Computed values

Compound  Symmetry  Theory  Compression modulus [GPa]  lab value
C6H6N4S4  C2/c, #15  r2SCAN+rVV10  12  -
GaAuClBr3  P1, #1  PET-OMAD-S (machine-learned potential)  3  -
Sr2As2O7  C2/m, #12  DFT-r2SCAN  74  -
PtK4P2S8  P-1, #2  MACE-MPA-0+D3(BJ) (machine-learned potential)  20  -
AuLa4Si5O18  P1, #1  DFT-r2SCAN  71  -
W2HfO8  C2/c, #15  r2SCAN+rVV10  121  W2HfO8 (α, P213): bulk modulus 69 GPa (298 K)
Al3ZnZr2  R-3m, #166  DFT-r2SCAN  121  -
C22H16N2O2  P-1, #2  r2SCAN+rVV10  18  -
WTa2Ge6  C222, #21  MACE-MPA-0 (machine-learned potential)  179  -
CuK2F4  I4/mmm, #139  DFT-r2SCAN  47  CuK2F4 (tetragonal): bulk modulus 37.63 GPa (298 K, adiabatic, Hill average of measured single-crystal constants, Brillouin scattering)
GaAuPt3Ba  P-6m2, #187  DFT-r2SCAN  130  -
SbAsTe2Se  Pnma, #62  r2SCAN+rVV10  25  -